Simulation summary

* C$_2$H$_7$Cl$_2$MnNO$_2$ in C2/c, No. 15: r²SCAN+U+rVV10 mean field temperature 27 K, Curie Weiss temperature -28 K, magnon bandwidth 2.7 meV, fastest magnon speed 1.4 km/s
* Sr$_2$CaBiO$_6$ in C2/m, No. 12: r2SCAN meta-GGA mean field temperature 143 K, Curie Weiss temperature 143 K, magnon bandwidth 241 meV
* Ta$_2$Co$_2$Au in P4/mbm, No. 127: r2SCAN meta-GGA (remark: The state that began with all its spins parallel has moments of quite other sizes, and lies 22 meV per spin above this order in r2SCAN, which is far less than in the model. So its spins don't follow the model, and none of these values can be relied on) mean field temperature 362 K
* Co$_2$ZnIn$_5$ in P4$_2$/m, No. 84: r2SCAN meta-GGA mean field temperature 151 K, Curie Weiss temperature 151 K, magnon bandwidth 213 meV
* Fr$_2$FeS$_2$ in Ibam, No. 72: r²SCAN+rVV10 mean field temperature 1070 K, Curie Weiss temperature 1070 K, magnon bandwidth 212 meV
* Li$_5$MoO$_5$ in C2/m, No. 12: r2SCAN meta-GGA mean field temperature 336 K, Curie Weiss temperature -290 K, magnon bandwidth 271 meV, fastest magnon speed 160 km/s, slowest magnon speed 0.77 km/s
* La$_2$CuTiS$_5$ in Cmc2$_1$, No. 36: r2SCAN meta-GGA mean field temperature 117 K, Curie Weiss temperature -124 K
* Y$_3$FeAlS$_7$ in P6$_3$, No. 173: r2SCAN meta-GGA mean field temperature 306 K, Curie Weiss temperature -311 K, fastest magnon speed 19 km/s
* CeCo2Cl8 in C2/c: r²SCAN+U+rVV10 mean field temperature 13 K, Curie Weiss temperature 6.4 K, magnon bandwidth 4.1 meV, fastest magnon speed 0.52 km/s
* BaCrSe$_2$F in P2$_1$/m, No. 11: r2SCAN meta-GGA mean field temperature 221 K, Curie Weiss temperature 221 K, magnon bandwidth 59 meV
* Li$_3$TcO$_4$ in Pmmn, No. 59: r2SCAN meta-GGA mean field temperature 463 K, Curie Weiss temperature -466 K, magnon bandwidth 148 meV
* Sc$_6$IrAs$_2$ in P$\bar{6}$2m, No. 189: r2SCAN meta-GGA mean field temperature 426 K, Curie Weiss temperature 426 K, magnon bandwidth 306 meV